Simulation summary

Task: estimate the r2SCAN result for Mg3Ti5C2O4 (space group R3m) (remark: the magnetic order is undecided).
Answer: total spin moment 0.53 μB per formula unit